Simulation summary

GdZnGa [P63/mmc]
functional: r2SCAN
L* (CIELAB colour): 74
CIELAB red-green coordinate a*: 4
yellowness (b*): 3
C* (CIELAB color): 5

ZrRh3Al2 [P4/mmm]
functional: r2SCAN
L* (CIELAB colour): 78
CIELAB red-green coordinate a*: -1
yellowness (b*): 8
C* (CIELAB color): 8

Y2Ni4GeAs3 [P-4m2]
functional: r2SCAN
L* (CIELAB colour): 75
CIELAB red-green coordinate a*: 0.00
yellowness (b*): 2
C* (CIELAB color): 2

Pd2Sb [Cmc21]
functional: r2SCAN
L* (CIELAB colour): 80
CIELAB red-green coordinate a*: 2
yellowness (b*): 4
C* (CIELAB color): 5

Zr5Pb3P [P63/mcm]
functional: r2SCAN
L* (CIELAB colour): 76
CIELAB red-green coordinate a*: -1
yellowness (b*): 6
C* (CIELAB color): 6

GeP4 [P21/c]
functional: r2SCAN
L* (CIELAB colour): 76
CIELAB red-green coordinate a*: 0.00
yellowness (b*): 3
C* (CIELAB color): 3

Ca2NiGe3 [Fmmm]
functional: r2SCAN
L* (CIELAB colour): 71
CIELAB red-green coordinate a*: 0.00
yellowness (b*): 1
C* (CIELAB color): 1

RhIrGa2 [Fm-3m]
functional: r2SCAN
L* (CIELAB colour): 74
CIELAB red-green coordinate a*: 0.00
yellowness (b*): 0.00
C* (CIELAB color): 0.00